{"compound": "orthorhombic Y3O2F5", "space_group": "No. 62", "method": "DFT-r2SCAN", "V/N [Å³ per atom]": 13.0}